SevenNet-l3i5 (machine-learned potential) run on MoB4 (P63/mmc) finished: unit cell volume = 83.49 Å³, number of formula units Z = 2
SevenNet-0 (machine-learned potential) run on Pt2MnMg (Pmmm) finished: volume of the unit cell = 63.22 Å³, number of atoms in the cell = 4